First-principles data

MnCuTeO6 (Pc, no. 7) by r²SCAN+U => lead of the best altermagnetic order over the best other -4.9 meV per magnetic atom